Computed values

We ran r²SCAN on NaGeSbO5 [C2/c] and found that its total magnetic moment is 0.00 μB/formula unit.